Simulation summary

crystal, space group, theory, cell volume (10 atoms) [Å³]
Tl2LiFeF6, P-3m1, AM05, 156.7